fcc Ta by PBEsol => volume of the unit cell (4 atoms) 72.99 Å³
rhombohedral CdO2Zn (space group #160) by PBEsol => volume of the unit cell (hexagonal axes) 166.2 Å³, number of formula units Z 3
tetragonal Al2InSb3 (space group #119) by PET-MAD-S 1.6+D3(BJ) (machine-learned potential) => volume of the unit cell (12 atoms) 368.9 Å³
CeN (space group Fm-3m) by r²SCAN+D3 => volume of the unit cell (Z = 4) 129.4 Å³
tetragonal NbNi8 (space group #139) by PBEsol => volume of the unit cell (Z = 2) 198.2 Å³, volume per atom 11.01 Å³
trigonal Al4AsB2Sb5 (space group #156) by BLYP => volume of the unit cell (12 atoms) 318.1 Å³, volume per atom 26.51 Å³
Cu2SnO5 (space group P63/mmc) by r²SCAN+rVV10 => volume of the unit cell (16 atoms) 178.7 Å³
Hg2CdSeTe2 (space group P3m1) by WC => volume of the unit cell 196.6 Å³, number of formula units Z 1